Task: estimate the r²SCAN+rVV10 with HSE06 band edges result for P-3m1 MgI2(01-11) on Cmcm BaZnOS(010).
Answer: valence band offset of MgI2 with respect to BaZnOS -0.18 eV and conduction band offset of MgI2 with respect to BaZnOS 0.58 eV

Q: What does r²SCAN+rVV10 with HSE06 band edges give for a rhombohedral RbSmSe2(10-14)/cubic Si(110) junction (remark: 4f levels left out)?
A: The valence band offset of RbSmSe2 with respect to Si is -1.62 eV and the conduction band offset of RbSmSe2 with respect to Si is -0.220 eV.

Q: What does r²SCAN+rVV10 with HSE06 band edges give for an orthorhombic LaGaO3(100)/tetragonal CuGaSe2(110) junction?
A: The valence band offset of LaGaO3 with respect to CuGaSe2 is -3.25 eV and the conduction band offset of LaGaO3 with respect to CuGaSe2 is 0.894 eV.

Task: estimate the r²SCAN+rVV10 with HSE06 band edges result for a tetragonal Cu2S(100)/tetragonal AlInP2(100) [zincblende (110)] junction.
Answer: valence band offset of Cu2S with respect to AlInP2 0.18 eV and conduction band offset of Cu2S with respect to AlInP2 -0.69 eV

Task: estimate the r²SCAN+rVV10 with HSE06 band edges result for R-3 CaSnO3(10-14) on Pna21 BiInO3(100).
Answer: valence band offset of CaSnO3 with respect to BiInO3 -1.54 eV

Task: estimate the r²SCAN+rVV10 with HSE06 band edges result for a tetragonal Zr3GeO8(001)/trigonal SrZn2P2(0001) junction.
Answer: valence band offset of Zr3GeO8 with respect to SrZn2P2 -4.42 eV and conduction band offset of Zr3GeO8 with respect to SrZn2P2 -0.15 eV

Q: What does r²SCAN+rVV10 with HSE06 band edges give for a cubic BeS(110)/cubic IrP3(110) junction?
A: The valence band offset of BeS with respect to IrP3 is -2.74 eV and the conduction band offset of BeS with respect to IrP3 is 0.641 eV.

Q: What does r²SCAN+rVV10 with HSE06 band edges give for a rock-salt MgO(100)/orthorhombic Ba2ZnAs2(010) junction?
A: The valence band offset of MgO with respect to Ba2ZnAs2 is -3.31 eV and the conduction band offset of MgO with respect to Ba2ZnAs2 is 2.27 eV.

Task: estimate the r²SCAN+rVV10 with HSE06 band edges result for a tetragonal SrO2(001)/SiO2(001) (P4_12_12) junction.
Answer: valence band offset of SrO2 with respect to SiO2 1.13 eV and conduction band offset of SrO2 with respect to SiO2 -1.72 eV

Task: estimate the r²SCAN+rVV10 with HSE06 band edges result for a cubic CaO(100)/cubic CaTe(100) junction.
Answer: valence band offset of CaO with respect to CaTe -1.86 eV and conduction band offset of CaO with respect to CaTe 1.43 eV

Task: estimate the r²SCAN+rVV10 with HSE06 band edges result for a zinc-blende BeTe(110)/cubic SrTiO3(110) junction.
Answer: valence band offset of BeTe with respect to SrTiO3 3.30 eV and conduction band offset of BeTe with respect to SrTiO3 2.35 eV

Q: What does r²SCAN+rVV10 with HSE06 band edges give for I41/a CaMoO4(001) on Fd-3m Si(110), fit 3?
A: The valence band offset of CaMoO4 with respect to Si is -3.76 eV and the conduction band offset of CaMoO4 with respect to Si is -0.0606 eV.

Q: What does r²SCAN+rVV10 give for I-42d MgGeP2(101) on I-42d CuAlSe2(101), fit 2 (remark: this method missed its lab check)?
A: The valence band offset of MgGeP2 with respect to CuAlSe2 is -0.44 eV.

Q: What does r²SCAN+rVV10 with HSE06 band edges give for Pnma SrSnO3(010) on F-43m BeTe(100), fit 2?
A: The valence band offset of SrSnO3 with respect to BeTe is -3.20 eV and the conduction band offset of SrSnO3 with respect to BeTe is -2.01 eV.

Q: What does r²SCAN+rVV10 with HSE06 band edges give for a tetragonal Sr2ZnN2(001)/cubic BaO(100) junction?
A: The valence band offset of Sr2ZnN2 with respect to BaO is 1.40 eV and the conduction band offset of Sr2ZnN2 with respect to BaO is -0.208 eV.

Task: estimate the r²SCAN+rVV10 with HSE06 band edges result for a rock-salt MgO(100)/cubic PbSe(100) junction.
Answer: valence band offset of MgO with respect to PbSe -1.87 eV